DFT results

| crystal | symmetry | case | method | result |
|---|---|---|---|---|
| Pd₃Ge(010) | Pnma, #62 | d_slab = 11.6 Å | DFT-PBEsol | average DOS within approximately ±0.2 eV of the Fermi level 0.457 states/eV per atom |
| hexagonal MoC(101̄0)/hexagonal Ru(101̄0) interface | - | - | r2SCAN+rVV10 | W_sep 5.43 J m-2; shortest distance across the interface 2.09 Å; work function difference (MoC minus Ru) 0.85 eV |
| Ag₃Ga(PO₄)₂ | C2/m, #12 | p-type carriers | HSE06+SOC | Seebeck coefficient (1e+18 cm⁻³ doping, 300 K) 741 uV/K; Seebeck coefficient (1e+19 cm⁻³ doping, 300 K) 543 uV/K; Seebeck coefficient (1e+20 cm⁻³ doping, 300 K) 346 uV/K; Seebeck coefficient (1e+21 cm⁻³ doping, 300 K) 154 uV/K |
| Cd₂Sn₃O₈ | C2/m, #12 | - | WC | atomic volume 14 A^3/atom |
| carbon diselenide | P4₂/mnm, #136 | starting from the P41212 structure | HSE06+D3 | structural energy difference relative to the P42/mnm form -3.06 meV atom⁻¹ |
| WB2 on GaAs(001) | - | - | DFT (r2SCAN) | interfacial energy σ 1.77 J m-2 |
| Sr₂Au₄AlGe₃ | P4̄m2, #115 | - | DFT (r2SCAN) | DOS at EF with SOC 0.36 per eV per atom |
| hexagonal C(0001)/hexagonal Cr₂AlC(0001) interface | - | - | r2SCAN+rVV10 | W_sep 1.61 J m-2; shortest distance across the interface 2.18 Å; work function difference (C minus Cr₂AlC) -0.46 eV |